Computed values

Crystal  Space group  Method  Remark  Result
zinc-blende SiGe  F-43m  PBE  -  unit cell volume (8 atoms) 175.3 Å³; volume per atom 21.92 Å³
Ru₇Rh₂Ni  P3m1  r2SCAN  -  unit cell volume 132.9 Å³; number of atoms in the cell 10; volume per atom 13.29 Å³
hcp Ni  -  PBEsol  -  unit cell volume (2 atoms) 20.79 Å³
Li3PS2Se2  Fmm2  PET-OMAD-S (machine-learned potential)  doubtful: it relaxed to a cell whose proportions differ from the given one's by over 8%  unit cell volume 596.7 Å³; number of atoms in the cell 32; volume per atom 18.65 Å³